| composition | cell volume, experimental |
|---|---|
| CdPt3 (α', ordered Cu3Au type, Pm-3m, 4 atoms per cell) | 62.9 Å³, or 15.73 Å³ per atom |
| TlCu2Se2 (I4/mmm, Z = 2) | 208.8 Å³, or 20.88 Å³ per atom |